Crystal & Symmetry & System & Functional & Lithium atoms accommodated per host formula unit \\
\hline
CrAs$_2$O$_7$ & P2$_1$, #4 & element: Li & the filling of voids (a learned potential's choice of filling) & 1 \\